Ba2SrNi3O9 (space group R-3c), temperature: 300; r2SCAN+U+rVV10; lattice thermal conductivity along c at 300 K by the Boltzmann equation in r2SCAN+U 2.45 W/(m K)